Simulation summary

Crystal & Space group & Case & Functional & Electronic heat capacity coefficient γ [mJ/(mol K²)] \\
\hline
La$_2$NiLiGe$_4$ & No. 38 & - & PBEsol+DMFT & 6.696 \\
Zr$_2$FeIr$_2$CoAl$_2$ & No. 115 & [001] axis strained uniaxially by +0.5% & PBEsol+DMFT & 19.472 \\
LaFeSi$_3$(100) & No. 107 & 4.1 Å slab & PBEsol+DMFT & 39.730 \\
VAl & No. 51 & - & PBEsol+DMFT & 6.546 \\
Ti$_4$NiAl$_7$(001) & No. 71 & 6.0 Å slab & PBEsol+DMFT & 48.22 \\
TiV$_4$Mo & No. 216 & - & PBEsol+DMFT & 40.794 \\
Ta$_3$Cr & No. 223 & - & PBEsol+DMFT & 28.344 \\
V6IrAu & Pm-3 & - & PBEsol+DMFT & 27.504 \\
VSe$_2$ & No. 160 & - & PBEsol+DMFT & 14.430 \\
Ba2CoAuN & P4/mmm & +0.5% biaxial strain in the (001) plane & PBEsol+DMFT & 30.675 \\
Ta$_5$VCN$_2$ & No. 156 & - & PBEsol+DMFT & 11.484 \\
ScFe2Ga4 & I4/mmm & at 4 GPa & PBEsol+DMFT & 95.13 \\